Computed values

At the r2SCAN+rVV10 level, CsKAgSb (P2$_1$/m, No. 11) shows a B/G of 2.20, a longitudinal speed of sound of 2.64 km/s, a transverse elastic wave velocity v$_t$ of 1.41 km/s, an average speed of sound of 1.57 km/s, a T$_{Debye}$ of 141 K and a minimum lattice contribution to the thermal conductivity of 0.27 W m⁻¹ K⁻¹. At the r2SCAN with HSE06 band edges level, a chlorine atom occupying an oxygen lattice site (Cl$_\text{O}$) in Ga(IO$_3$)$_3$ (P6$_3$, No. 173) (site 6c at 0.05 0.22 0.89) shows an ε(0/+) − E$_v$ of 2.86 eV, an E$_c$ − ε(0/+) of 2.05 eV, an ε(−/0) − E$_v$ of 3.01 eV and an E$_c$ − ε(−/0) of 1.89 eV.